Calculated properties

Mg₇NiO₈ in P4/mmm, (201) face, outermost layer Mg₂O₂, subsurface Mg₂O₂ and MgNiO₂, from the bulk band edges / r2SCAN+U / surface ionization energy: 5.2 eV
Rb₃ReH₈ in I4̄2m / DFT-r2SCAN / r2SCAN band gap before spin-orbit correction: 2.56 eV
PtCo₄Pd in P3m1 / EAM (force field) / elastic stiffness constant C44: 57.82 GPa / polycrystalline Poisson's ratio ν (Hill average): 0.366 / aggregate compressional wave velocity V_P: 4.883 km/s / speed of sound (shear waves, polycrystal): 2.247 km/s / θ_D from the mean sound velocity: 324.8 K
CuBO₂ in C2/c / r2SCAN+rVV10 / formation energy per atom: -1.7 eV atom⁻¹
Ba₂RhTaO₆ in Fm3̄m / DFT-r2SCAN / modulus of rigidity: 103 GPa / elastic modulus: 259 GPa / Poisson ratio (ν): 0.26 / mass density: 8.18 g/cm^3 / bulk modulus B: 178 GPa / universal anisotropy: 0.14
Pm-3m TlBr(110) on F-43m SiGe(110) / r2SCAN+rVV10 / W_sep: 0.75 J m⁻² / minimum atom–atom distance between film and substrate: 2.42 Å
MnPtCu₂ in I4/mmm / DFT-r2SCAN / formation energy per atom: -0.3 eV atom⁻¹
AgAlGeTe4 in I-4, holes / r2SCAN+SOC (remark: The undoped crystal's own electrons and holes change the coefficient by 10 μV/K or more up to 10¹⁸ per cm³ at 600 K and up to 10¹⁹ at 900 K, and the second set's often at heavier doping and lower temperature too. Those values hang on the gap, and on giving electrons and holes the same relaxation time. r2SCAN usually makes a gap too narrow. HSE06 gives these bands a gap of 0.88 eV) / thermopower at 300 K for a doping level of 1e+18 cm⁻³: 342 uV/K / thermopower at 300 K for a doping level of 1e+19 cm⁻³: 174 uV/K / thermopower at 300 K for a doping level of 1e+20 cm⁻³: 94 uV/K / thermopower at 300 K for a doping level of 1e+21 cm⁻³: 53 uV/K
La₁₂Co₅Sn in Immm / DFT-r2SCAN / V_zz at the Sn nucleus: 4.16 ×10²¹ V/m² / quadrupole asymmetry parameter for tin: 0.49
K₂LaNpO₆ in Fm3̄m / r2SCAN+SOC / r2SCAN E_g w/ SOC: 0.99 eV
AlSb/InAsSb (Sb content 12.5%) heterojunction, strained to GaSb (001) / HSE06+SOC / conduction band step from AlSb to InAs₀.₈₇₅Sb₀.₁₂₅: -1.377 eV / valence band step from InAs₀.₈₇₅Sb₀.₁₂₅ to AlSb: 0.056 eV / computed energy gap of AlSb: 1.456 eV / computed energy gap of InAs₀.₈₇₅Sb₀.₁₂₅: 0.135 eV
iodine chloride (ICl) in Cm, neutral I_Cl center (1-fold site), 32-atom cell / HISS / computed maximum gap around the Fermi energy: 2.889 eV / computed HOMO-LUMO energy gap ΔE_HL: 2.889 eV
Ca5La5Ge6 in Amm2 / DFT-r2SCAN / volume: 29 Å^3/atom
tetragonal MoSi₂(110) on a tetragonal Bi₂O₂Te(101) substrate, lattice match 2 / r2SCAN+rVV10 / minimum atom–atom distance between film and substrate: 2.69 Å / interface dipole Δ: 0.726 eV
Ti₃SnN₂ in P6₃/mmc / DFT-r2SCAN / elastic constant C11: 301 GPa / elastic constant C12: 74.3 GPa / elastic constant C13: 147 GPa / elastic constant C33: 314 GPa / elastic constant C44: 111 GPa
B2 iron monosilicide, -1.5% uniaxial strain along [001] / DFT-PBEsol / volume: 10 Å^3/atom
high-temperature monoclinic bismuth(III) phosphate / DFT-r2SCAN / rms displacement u_rms of Bi along [100] at T = 298 K: 0.085 Å / Bi rms displacement from equilibrium along b, ⟨u_b²⟩^(1/2), at 298 K: 0.085 Å / root mean square atomic displacement (Bi, ∥ c, 298 K): 0.085 Å / rms displacement u_rms of P along [100] at T = 298 K: 0.080 Å / P rms displacement from equilibrium along b, ⟨u_b²⟩^(1/2), at 298 K: 0.075 Å / root mean square atomic displacement (P, ∥ c, 298 K): 0.075 Å
LiGe2N3 in Cmc21, electrons / r2SCAN+SOC / thermopower at 600 K for a doping level of 1e+18 cm⁻³: -436 uV/K / thermopower at 600 K for a doping level of 1e+19 cm⁻³: -243 uV/K / thermopower at 600 K for a doping level of 1e+20 cm⁻³: -88 uV/K
K3BrCl2 in P-3m1 / r2SCAN+rVV10 shifted to the HSE06 gap / photon energy at which the direct absorption coefficient reaches 1 μm⁻¹: 5.94 eV / computed blueshift of the absorption onset from the bandgap: 0.05 eV / photon energy at which the direct absorption coefficient reaches 10 μm⁻¹: 6.96 eV / optical absorption coefficient for vertical transitions at a wavelength of 589 nm: 0.00 per μm / photovoltaic efficiency limit of a 0.5 μm film from direct optical transitions: 0.0 %
C8H8INO4S in P-1 / r2SCAN+rVV10 / energy above hull (E_hull): 259 meV atom⁻¹ / cohesive energy E_c: 4.73 eV atom⁻¹ / mass density: 2.22 g/cm^3 / formation energy with SOC: -0.330 eV atom⁻¹
CaZn(CO3)2 in R-3, Zn on Ca's site, in the growth that favours it most / r2SCAN with HSE06 band edges (remark: further charges may be stable) / defect formation energy with E_F halfway between the VBM and CBM: 0.43 eV
Hf₄CuAu₃Ge₈ in I4̄2m / DFT-PBEsol / volume: 17 Å^3/atom
Ca₆Ni₅O₁₅ in C2 / r2SCAN+U / Ni 3d PDOS per atom integrated over occupied states: 8.0 / band center ε_3d − E_VBM of occupied Ni states: -3.95 eV / O 2p PDOS per atom integrated over occupied states: 5.1 / band center ε_2p − E_VBM of occupied O states: -2.90 eV
K₄La₃PuO₈ in R3̄m / DFT-r2SCAN / splitting between the top valence band and the next same-spin band: 0.10 eV / ΔE to VB top of opposite spin: 2.99 eV